First-principles data

rhombohedral perovskite lanthanum cobalt oxide
functional: r2SCAN+U
magnitude of the Co quadrupole coupling constant: 27.2 MHz
highest pure quadrupole resonance frequency of cobalt: 5.83 MHz
principal EFG component V$_{zz}$ at the O site: 9.73 ×10²¹ V/m²
(V$_{xx}$ − V$_{yy}$)/V$_{zz}$ at the O site: 0.06
magnitude of the O quadrupole coupling constant: 6.02 MHz
highest pure quadrupole resonance frequency of oxygen: 1.80 MHz

Al$_{2}$VO$_{5}$ (space group Cmcm, orthorhombic)
functional: r2SCAN+U
calculated minimum vertical gap between the valence and conduction bands: 0.75 eV

ordered Mg$_{0.8}$Zn$_{0.2}$O (space group C2/m, monoclinic), mobile electrons
functional: r2SCAN with spin–orbit coupling
(PF/τ)_max (300 K): 2.5 ×10¹⁰ W/(m K² s)
(PF/τ)_max (600 K): 6.8 ×10¹⁰ W/(m K² s)
(PF/τ)_max (900 K): 12 ×10¹⁰ W/(m K² s)

AgScSe$_{2}$ (space group P$\bar{3}$m1, trigonal), substitutional Br on the Se site, in the growth that favours it most
functional: r2SCAN with HSE06 band edges
formation energy E$_{f}$ of the defect with charge +1 for a Fermi level at the top of the valence band: 0.11 eV
formation energy E$_{f}$ of the defect with charge 0 for a Fermi level at the top of the valence band: 1.61 eV

Cu$_{2}$SiS$_{3}$ (space group Cmc2$_{1}$, orthorhombic), substitutional Mn on the Cu site, in the growth that favours it most
functional: r2SCAN with HSE06 band edges
remark: further charges may be stable
formation energy E$_{f}$ of the defect with charge 0 for a Fermi level at the top of the valence band: 1.51 eV

Hg$_{2}$PCl$_{2}$ (space group C2/m, monoclinic)
functional: r2SCAN+rVV10 shifted to the HSE06 gap
photon energy hν at the 1 per micron onset of direct absorption: 3.30 eV
calculated absorption onset relative to the band gap: 0.74 eV
photon energy hν at the 10 per micron onset of direct absorption: 3.58 eV
α at 589 nm (direct transitions only): 0.00 per μm
photovoltaic efficiency limit of a 0.5 μm film from direct optical transitions: 1.7 %

trigonal Mo2TeSeS2 (space group P3m1, #156)
functional: r2SCAN+rVV10
density of states at the Fermi level with spin-orbit coupling: 0.07 per eV per atom

orthorhombic lanthanum scandium oxide, O-site vacancy, site 4c at 0.47 0.25 0.6, in the growth that favours it most
functional: r2SCAN with HSE06 band edges
remark: further charges may be stable
formation energy (E$_{F}$ = E$_{g}$/2): -0.96 eV

B-tantalum(V) oxide, substitutional Ti on the Ta site
functional: HSE06
(-1/-2) charge transition level above the VBM: 4.21 eV
(-1/-2) charge transition level below the CBM: 0.49 eV

Hg$_{2}$SiSe$_{4}$ (space group P$\bar{4}$2m, tetragonal), carriers: holes, per-atom: 0.1
functional: r²SCAN
superconducting T$_{c}$ at 0.1 holes/atom (r2SCAN): 2.3 K
r2SCAN-based critical temperature for superconductivity in anisotropic theory under p-type doping of 0.1 holes per atom: 2.5 K
r2SCAN electron-phonon coupling constant λ at a doping of 0.1 holes per atom: 0.71
logarithmic average frequency of the Eliashberg function α²F(ω) from r2SCAN with 0.1 doped holes per atom: 6.5 meV

Ga$_{2}$BN$_{2}$P (space group Imm2, orthorhombic)
functional: AFQMC
cohesive energy: 4.698 eV per atom

HfPd$_{6}$Al (space group P4/mmm, tetragonal), substitutional Zn on the Pd site (next to 4 Hf and 8 Pd), 1 in 24
functional: r2SCAN+rVV10
remark: doubtful
substitutional energy: -0.1 eV